Simulation summary

When Zr2Si3C3Sn2 [R3m] is calculated with r2SCAN, the volume of the unit cell (hexagonal axes, Z = 3) is 519.2 Å³.

When the Ba-Pt-Au-Sn compound BaPtAuSn2 [#129] is calculated with r2SCAN, the unit cell volume (10 atoms) is 251.4 Å³.

We ran PBEsol on SrBa3Po4 [#221] and found that its conventional cell volume is 344.0 Å³ and its number of formula units Z is 1.

We ran r2SCAN on cesium cadmium fluoride (CsCd2F6) [#162] and found that its unit cell volume (Z = 1) is 190.6 Å³.

We ran OFR2 on CoRuIrMgC [#47] and found that its unit cell volume (5 atoms) is 61.20 Å³.

We ran TM on the Ru-Rh compound RuRh3 [#47] and found that its unit cell volume is 54.70 Å³ and its number of atoms in the cell is 4.

When rock-salt NbC [#225] is calculated with revPBE, the cell volume (Z = 4) is 91.42 Å³.

When KInThBr6 [P-31c] is calculated with r²SCAN+rVV10, the conventional cell volume (18 atoms) is 704.0 Å³ and the volume per atom is 39.11 Å³.

We ran SevenNet-l3i5 (machine-learned potential) on the Au-Cu-Sn compound Au5CuSn6 [#164] and found that its conventional cell volume (12 atoms) is 277.1 Å³.

We ran PET-MAD-S 1.6 (machine-learned potential) on hafnium titanium aluminum carbide (Hf3TiAl2C2) [#187] and found that its cell volume V is 252.1 Å³ and its number of atoms in the cell is 16.

We ran GAM on the Nb-Rh compound Nb5Rh [#10] and found that its unit-cell volume (Z = 1) is 105.0 Å³ and its volume per atom is 17.49 Å³.

We ran r2SCAN on BeCd4Te5 [Imm2] and found that its volume of the conventional unit cell is 647.6 Å³, its number of atoms in the cell is 20 and its volume per atom is 32.38 Å³.